DFT results

| Crystal | Symmetry | System | Functional | Result |
|---|---|---|---|---|
| rhombohedral ZnSnAsP | R3m | at 600 K | DFT-r2SCAN | median velocity of phonons carrying heat along the best-conducting direction 1.9 km s⁻¹; κ-weighted median phonon lifetime for transport along the most conductive direction 49 ps |
| monoclinic strontium hafnium telluride SrHfTe3 | C2/m | at 300 K | r2SCAN+rVV10 | κ-weighted median phonon group velocity for transport along the least conductive direction 0.93 km s⁻¹; median relaxation time τ of the heat carriers in the most thermally resistive direction 20 ps |
| orthorhombic KNaAl2O(AsO4)2 | Pnma | at 300 K | DFT-r2SCAN | thermal-conductivity-weighted median phonon group velocity 2.0 km s⁻¹; median τ_ph (heat carriers) 0.70 ps |
| monoclinic cobalt chromium sulfide CoCrS3 | P2_1/m | at 300 K | DFT-r2SCAN | κ-weighted median phonon group velocity for transport along the least conductive direction 2.1 km s⁻¹; median relaxation time τ of the heat carriers in the most thermally resistive direction 25 ps |
| orthorhombic barium scandium sulfide BaSc2S4 | Pnma | at 600 K | DFT-r2SCAN | median velocity of phonons carrying heat along the best-conducting direction 1.8 km s⁻¹; κ-weighted median phonon lifetime for transport along the most conductive direction 2.8 ps |
| δ-Sb2Te | - | at 300 K | r2SCAN+rVV10 | κ-weighted median phonon group velocity for transport along the least conductive direction 0.68 km s⁻¹; median relaxation time τ of the heat carriers in the most thermally resistive direction 11 ps |
| monoclinic chromium bromide CrBr2 | C2/m | at 300 K | r2SCAN+U+rVV10 | κ-weighted median phonon group velocity for transport along the least conductive direction 0.88 km s⁻¹; median relaxation time τ of the heat carriers in the most thermally resistive direction 17 ps |
| YbOBr | P4/nmm | at 600 K | r2SCAN+rVV10 | median velocity of phonons carrying heat along the best-conducting direction 1.9 km s⁻¹; κ-weighted median phonon lifetime for transport along the most conductive direction 2.2 ps |
| orthorhombic TaOF3 | Cmcm | at 300 K | r2SCAN+rVV10 | κ-weighted median phonon group velocity for transport along the least conductive direction 1.4 km s⁻¹; median relaxation time τ of the heat carriers in the most thermally resistive direction 5.7 ps |
| NaNbO2F2 | P21/c | at 300 K | DFT-r2SCAN | κ-weighted median phonon group velocity for transport along the least conductive direction 1.6 km s⁻¹; median relaxation time τ of the heat carriers in the most thermally resistive direction 4.4 ps |
| CaAs2O6 | P63/mcm | at 300 K | DFT-r2SCAN | median velocity of phonons carrying heat along the best-conducting direction 3.3 km s⁻¹; κ-weighted median phonon lifetime for transport along the most conductive direction 14 ps |
| Mg2SiO4 | P-3m1 | at 600 K | DFT-r2SCAN | κ-weighted median phonon group velocity for transport along the least conductive direction 2.5 km s⁻¹; median relaxation time τ of the heat carriers in the most thermally resistive direction 1.4 ps |
| CaBiRuO6 | P-31c | at 600 K | DFT-r2SCAN | median velocity of phonons carrying heat along the best-conducting direction 2.2 km s⁻¹; κ-weighted median phonon lifetime for transport along the most conductive direction 6.3 ps |
| tetragonal Sr2AlO3F | P4/nmm | at 300 K | DFT-r2SCAN | κ-weighted median phonon group velocity for transport along the least conductive direction 2.4 km s⁻¹; median relaxation time τ of the heat carriers in the most thermally resistive direction 16 ps |
| CaTe3O8 | C2/c | at 600 K | DFT-r2SCAN | κ-weighted median phonon group velocity for transport along the least conductive direction 1.6 km s⁻¹; median relaxation time τ of the heat carriers in the most thermally resistive direction 5.6 ps |